formula  symmetry  theory  result
fcc Ni  -  revPBE  unit cell volume (4 atoms) 44.50 Å³
hexagonal Mg2AsTe2  P63/mmc  PBE+D3(BJ)  unit cell volume 244.8 Å³; number of formula units Z 2; volume per atom 24.48 Å³
monoclinic RuAl  P2/m  r²SCAN  unit cell volume (6 atoms) 82.41 Å³
tetragonal AlIn  P4/mmm  GGA-PBE  unit cell volume 44.10 Å³; number of formula units Z 1; volume per atom 22.05 Å³
sphalerite-type CdTe  -  rSCAN  unit cell volume 282.4 Å³; number of formula units Z 4
fcc Ti  -  GFN1-xTB (tight binding)  unit cell volume (4 atoms) 73.47 Å³
NaGa4  I4/mmm  GGA-PBE  unit cell volume 209.3 Å³; number of formula units Z 2
orthorhombic TaMoPt2  Pmm2  MACE-MPA-0 (machine-learned potential)  unit cell volume 63.18 Å³; number of formula units Z 1; volume per atom 15.80 Å³
monoclinic Sb3O4F  P2/c  r2SCAN+rVV10  unit cell volume 254.4 Å³; number of formula units Z 2; volume per atom 15.90 Å³
trigonal Ag2Cu7  P-31m  PET-OMat-S (machine-learned potential)  unit cell volume (9 atoms) 119.1 Å³
orthorhombic BaCd2O3  Cmcm  HSE  unit cell volume (24 atoms) 409.4 Å³
Ca2AgSbS4  Fmm2  r²SCAN  unit cell volume 731.8 Å³; number of formula units Z 4
rhombohedral Bi3SbSe6  R3m  SevenNet-0+D3(BJ) (machine-learned potential)  unit cell volume (hexagonal axes) 834.4 Å³; number of atoms in the cell 30
SrCaIrPtSn4  Amm2  GGA-PBEsol  unit cell volume 368.0 Å³; number of atoms in the cell 16
TiGeO4  C2/m  r²SCAN  unit cell volume 261.3 Å³; number of formula units Z 4
LiNO3  R-3c  LDA  unit cell volume (hexagonal axes, 30 atoms) 261.3 Å³
Mg3Mo2Se7  P312  HSE06+D3  unit cell volume (24 atoms) 536.4 Å³
tetragonal CaPdAl6  P4/mmm  GGA-PBEsol  unit cell volume 152.6 Å³; number of atoms in the cell 8
tetragonal Cs2PbCdBr6  P4/mmm  r²SCAN  unit cell volume (Z = 1) 380.6 Å³
cubic Li2AgIn  Fm-3m  GGA-PBEsol  unit cell volume 262.7 Å³; number of formula units Z 4
trigonal Pt2Ga3  P-3m1  GGA-PBEsol  unit cell volume 81.39 Å³; number of formula units Z 1; volume per atom 16.28 Å³
tetragonal MoPd3  I4/mmm  SevenNet-0 (machine-learned potential)  unit cell volume (Z = 2) 122.4 Å³
trigonal TiMo2Si2C5  P3m1  vdW-DF3-opt2  unit cell volume (10 atoms) 118.2 Å³
cubic Cs2RbRhO6  Fm-3m  LDA  unit cell volume (Z = 4) 704.4 Å³